DFT results

r2SCAN predicts that Ni₆Ti₅Zr [No. 65] has a mean Bader basin volume (Zr) of 14.5 Å³, a mean Bader basin volume (Ti) of 10.3 Å³ and a mean Bader basin volume (Ni) of 16.8 Å³. r2SCAN predicts that VMoRhPt [Pmmm] has a mean Bader basin volume (V) of 9.5 Å³, a mean Bader basin volume (Mo) of 13.7 Å³, a mean Bader basin volume (Rh) of 15.6 Å³ and a mean Bader basin volume (Pt) of 18.2 Å³. r2SCAN gives Ni₄SrB [No. 191] a mean Bader basin volume (Sr) of 15.8 Å³, a mean Bader basin volume (Ni) of 13.4 Å³ and a mean Bader basin volume (B) of 8.0 Å³. r2SCAN+U predicts that NpRb₂Br₄Cl₂ [No. 12] has a mean Bader basin volume (Rb) of 30.7 Å³, a mean Bader basin volume (Np) of 19.0 Å³, a mean Bader basin volume (Br) of 41.0 Å³ and a mean Bader basin volume (Cl) of 34.5 Å³. r2SCAN+rVV10 gives UI₃Cl [No. 12] a mean Bader basin volume (U) of 21.2 Å³, a mean Bader basin volume (I) of 45.5 Å³ and a mean Bader basin volume (Cl) of 33.8 Å³. r2SCAN gives ZrK₂RbF₇ [No. 8] a mean Bader basin volume (Rb) of 26.4 Å³, a mean Bader basin volume (K) of 19.6 Å³, a mean Bader basin volume (Zr) of 9.8 Å³ and a mean Bader basin volume (F) of 16.4 Å³. r2SCAN gives Rh5CuIn6 [P2/m] a mean Bader basin volume (Rh) of 18.2 Å³, a mean Bader basin volume (Cu) of 13.8 Å³ and a mean Bader basin volume (In) of 15.5 Å³. r2SCAN predicts that Ge₂SbO₆ [No. 15] has a mean Bader basin volume (Ge) of 7.8 Å³, a mean Bader basin volume (Sb) of 12.5 Å³ and a mean Bader basin volume (O) of 15.9 Å³. r2SCAN predicts that langasite-type TaAl₃Sr₃Si₂O₁₄ has a mean Bader basin volume (Sr) of 17.0 Å³, a mean Bader basin volume (Al) of 3.5 Å³, a mean Bader basin volume (Ta) of 8.8 Å³, a mean Bader basin volume (Si) of 2.8 Å³ and a mean Bader basin volume (O) of 15.6 Å³. r2SCAN predicts that Mn3Al9Si [P63/mmc] has a mean Bader basin volume (Mn) of 20.9 Å³, a mean Bader basin volume (Al) of 11.8 Å³ and a mean Bader basin volume (Si) of 17.1 Å³. r2SCAN+rVV10 predicts that AgKSbSe₃ [No. 11] has a mean Bader basin volume (K) of 21.3 Å³, a mean Bader basin volume (Ag) of 19.6 Å³, a mean Bader basin volume (Sb) of 20.4 Å³ and a mean Bader basin volume (Se) of 33.7 Å³. r2SCAN gives RuFe₃V₄ [No. 123] a mean Bader basin volume (V) of 10.2 Å³, a mean Bader basin volume (Fe) of 13.9 Å³ and a mean Bader basin volume (Ru) of 18.7 Å³. r2SCAN+rVV10 predicts that KBaUS4 [I4mm] has a mean Bader basin volume (K) of 22.7 Å³, a mean Bader basin volume (Ba) of 29.6 Å³, a mean Bader basin volume (U) of 17.7 Å³ and a mean Bader basin volume (S) of 34.9 Å³. r2SCAN predicts that Al₂Cu₄Ba₃ [No. 12] has a mean Bader basin volume (Ba) of 31.0 Å³, a mean Bader basin volume (Cu) of 25.6 Å³ and a mean Bader basin volume (Al) of 19.8 Å³. r2SCAN+rVV10 predicts that Pt₃Rb₂S₄ [No. 69] has a mean Bader basin volume (Rb) of 27.3 Å³, a mean Bader basin volume (Pt) of 21.3 Å³ and a mean Bader basin volume (S) of 25.3 Å³. r2SCAN predicts that TlAgTiF6 [P3] has a mean Bader basin volume (Tl) of 28.3 Å³, a mean Bader basin volume (Ag) of 21.6 Å³, a mean Bader basin volume (Ti) of 6.5 Å³ and a mean Bader basin volume (F) of 14.9 Å³. r2SCAN gives SnCd₂Li₄ [No. 166] a mean Bader basin volume (Li) of 4.0 Å³, a mean Bader basin volume (Cd) of 31.4 Å³ and a mean Bader basin volume (Sn) of 50.5 Å³. r2SCAN gives Sc₄SiTe [No. 15] a mean Bader basin volume (Sc) of 16.3 Å³, a mean Bader basin volume (Si) of 28.5 Å³ and a mean Bader basin volume (Te) of 36.4 Å³. r2SCAN gives Ga₃AgPd₄Sr₂ [No. 115] a mean Bader basin volume (Sr) of 18.6 Å³, a mean Bader basin volume (Pd) of 23.2 Å³, a mean Bader basin volume (Ag) of 20.7 Å³ and a mean Bader basin volume (Ga) of 17.4 Å³. r2SCAN gives In₂CaO₄ [No. 227] a mean Bader basin volume (Ca) of 13.8 Å³, a mean Bader basin volume (In) of 12.0 Å³ and a mean Bader basin volume (O) of 15.5 Å³. r2SCAN predicts that Pa₂PbF₁₁ [No. 72] has a mean Bader basin volume (Pb) of 20.6 Å³, a mean Bader basin volume (Pa) of 16.3 Å³ and a mean Bader basin volume (F) of 16.4 Å³. r2SCAN gives ordered Rb₀.₅K₁.₅O₃ [No. 167] a mean Bader basin volume (Rb) of 26.7 Å³, a mean Bader basin volume (K) of 21.2 Å³ and a mean Bader basin volume (O) of 17.8 Å³. r2SCAN gives Tl2U2O7 [Imma] a mean Bader basin volume (Tl) of 28.8 Å³, a mean Bader basin volume (U) of 14.5 Å³ and a mean Bader basin volume (O) of 15.3 Å³. r2SCAN predicts that Pd6Cu2Ag [Fmmm] has a mean Bader basin volume (Pd) of 15.4 Å³, a mean Bader basin volume (Cu) of 11.4 Å³ and a mean Bader basin volume (Ag) of 14.8 Å³.